{"formula": "Sn2P2S6", "sg": "R-3", "xc": "r2SCAN and r2SCAN+rVV10", "static dielectric constant": 33, "experimental value": "Sn2P2S6 (ferroelectric, Pc): static permittivity = 300 (single crystal, along x-axis, 298 K, eps11, at 1 kHz, brown crystal)"}
{"formula": "Bi2Ge2Te5", "sg": "R3m", "xc": "r2SCAN and r2SCAN+rVV10", "static dielectric constant": 58}